Ba2PbMoO6 (barium lead molybdenum oxide) [I4/m] was studied in r2SCAN, where its hole effective mass mh* harmonically averaged over directions equals 0.376 mₑ.